Simulation summary

Task: estimate the a symmetry test for piezoelectricity result for rhombohedral Na2ZrTeO6 in No. 148.
Answer: max. harvester FoM e31,f²/ε 0.0 GPa, hydrostatic piezoelectric strain constant 0.0 pC/N, largest shear piezoelectric strain constant 0.0 pC/N and maximum thickness-shear electromechanical coupling coefficient k² 0.0 %

Task: estimate the phonons alone in r2SCAN, at 300 K result for tetragonal Th2Sb2AsS in No. 99.
Answer: electron mean free path λ at 300 K (r2SCAN) 12.2 nm

Task: estimate the PBEsol result for the (10-10) surface of MoC in P63/mmc (5.0 Å film).
Answer: DOS within ~0.2 eV of EF 0.730 states/eV per atom

Task: estimate the WC result for AlB2-type NbB2 in No. 191.
Answer: DOS within ~0.4 eV of EF 0.339 states/eV per atom